We ran r2SCAN on YCr2Al20 [Fd-3m] and found that its highest phonon frequency is 421 cm-1, its mean phonon frequency is 237 cm-1, its Debye temperature of the mean phonon frequency is 456 K, its widest phonon gap is 12 cm-1, its zero point energy is 44.2 meV/atom and its isochoric specific heat at 298 K is 0.695 J/(g K).

We ran r2SCAN on Au3Er3Sb4 [I-43d] and found that its highest phonon frequency is 178 cm-1, its mean phonon frequency is 102 cm-1, its Debye temperature of the mean phonon frequency is 195 K, its widest phonon gap is 0 cm-1, its zero point energy is 18.9 meV/atom and its isochoric specific heat at 298 K is 0.154 J/(g K).

We ran r2SCAN on BiO6Sr4 [R-3c] (remark: may be too low, without LO-TO splitting) and found that its highest phonon frequency is 519 cm-1.

We ran r2SCAN+rVV10 on La4SbSeTe2 [P2/m] and found that its highest phonon frequency is 165 cm-1, its mean phonon frequency is 107 cm-1, its Debye temperature of the mean phonon frequency is 206 K, its widest phonon gap is 0 cm-1, its zero point energy is 20.0 meV/atom and its isochoric specific heat at 298 K is 0.192 J/(g K).

We ran r2SCAN on Cd2GeP4Si [I-4] and found that its highest phonon frequency is 480 cm-1, its highest longitudinal phonon frequency at gamma is 480 cm-1, its mean phonon frequency is 243 cm-1, its Debye temperature of the mean phonon frequency is 466 K, its widest phonon gap is 63 cm-1 and its zero point energy is 45.2 meV/atom.

When AsBa2BiSn [P2_1/m] is calculated with r2SCAN+rVV10 (remark: may be too low, without LO-TO splitting), the highest phonon frequency is 222 cm-1.

We ran r2SCAN on Cu2InO4 [I4_1/a] and found that its highest phonon frequency is 673 cm-1, its highest longitudinal phonon frequency at gamma is 673 cm-1, its mean phonon frequency is 352 cm-1, its Debye temperature of the mean phonon frequency is 675 K, its widest phonon gap is 0 cm-1 and its zero point energy is 65.4 meV/atom.

We ran r2SCAN on LuO3Sc [P6_3cm] and found that its highest phonon frequency is 712 cm-1, its mean phonon frequency is 342 cm-1, its Debye temperature of the mean phonon frequency is 657 K, its widest phonon gap is 0 cm-1, its zero point energy is 63.7 meV/atom and its isochoric specific heat at 298 K is 0.363 J/(g K).